DFT results

Cu7In (No. 225) by r2SCAN meta-GGA → cell volume 406.1 Å³, number of formula units Z 4, volume per atom 12.69 Å³